1. NaKGeO3 [Pna2_1]: r2SCAN (remark: signs depend on the cell's orientation) electrons' part of the Pockels coefficient (r23) -0.26 pm/V, electrons' part of the Pockels coefficient (r33) -0.01 pm/V, electrons' part of the Pockels coefficient (r13) -0.02 pm/V, electrons' part of the Pockels coefficient (r42) -0.26 pm/V, electrons' part of the Pockels coefficient (r51) -0.02 pm/V
2. NiMgCaH4 [P2_13]: r2SCAN (remark: signs depend on the cell's orientation) electrons' part of the Pockels coefficient (r41) -1.94 pm/V
3. Ni4TiZr2Sb4 [I-42m]: r2SCAN (remark: signs depend on the cell's orientation) electrons' part of the Pockels coefficient (r41) 1.24 pm/V, electrons' part of the Pockels coefficient (r63) 1.21 pm/V
4. TeSe4 [Cc]: r2SCAN and r2SCAN+rVV10 (remark: signs depend on the cell's orientation) electrons' part of the Pockels coefficient (r33) 10.3 pm/V, electrons' part of the Pockels coefficient (r53) -6.48 pm/V, electrons' part of the Pockels coefficient (r11) -5.78 pm/V, electrons' part of the Pockels coefficient (r31) -7.23 pm/V, electrons' part of the Pockels coefficient (r62) -3.68 pm/V, electrons' part of the Pockels coefficient (r13) -2.63 pm/V
5. YLaO2Te [I4mm]: r2SCAN (remark: signs depend on the cell's orientation) electrons' part of the Pockels coefficient (r33) 0.37 pm/V, electrons' part of the Pockels coefficient (r51) -0.22 pm/V, electrons' part of the Pockels coefficient (r13) -0.18 pm/V
6. Ag2GaAlS4 [I-4]: r2SCAN (remark: signs depend on the cell's orientation) electrons' part of the Pockels coefficient (r41) -1.10 pm/V, electrons' part of the Pockels coefficient (r63) -1.03 pm/V, electrons' part of the Pockels coefficient (r51) 0.57 pm/V, electrons' part of the Pockels coefficient (r13) 0.54 pm/V
7. InPt2Ti2Sb [I-42d]: r2SCAN (remark: signs depend on the cell's orientation) electrons' part of the Pockels coefficient (r41) 0.47 pm/V, electrons' part of the Pockels coefficient (r63) 0.47 pm/V
8. SrPtTeO6 [P312]: r2SCAN (remark: signs depend on the cell's orientation) electrons' part of the Pockels coefficient (r22) -0.45 pm/V, electrons' part of the Pockels coefficient (r41) 0.00 pm/V
9. MgGeF4 [C2]: r2SCAN and r2SCAN+rVV10 (remark: signs depend on the cell's orientation) electrons' part of the Pockels coefficient (r61) 0.20 pm/V, electrons' part of the Pockels coefficient (r41) -0.14 pm/V, electrons' part of the Pockels coefficient (r43) -0.08 pm/V, electrons' part of the Pockels coefficient (r52) -0.15 pm/V, electrons' part of the Pockels coefficient (r22) 0.73 pm/V, electrons' part of the Pockels coefficient (r12) 0.21 pm/V
10. Cu3PSe2S2 [Pmn2_1]: r2SCAN (remark: signs depend on the cell's orientation) electrons' part of the Pockels coefficient (r33) 4.03 pm/V, electrons' part of the Pockels coefficient (r23) -1.16 pm/V, electrons' part of the Pockels coefficient (r13) -0.49 pm/V, electrons' part of the Pockels coefficient (r42) -1.14 pm/V, electrons' part of the Pockels coefficient (r51) -0.45 pm/V
11. melilite-type ZnSr2Si2O7: r2SCAN (remark: signs depend on the cell's orientation) electrons' part of the Pockels coefficient (r41) 0.08 pm/V, electrons' part of the Pockels coefficient (r63) 0.08 pm/V
12. hexagonal BaBr2: r2SCAN and r2SCAN+rVV10 (remark: signs depend on the cell's orientation) electrons' part of the Pockels coefficient (r11) 0.26 pm/V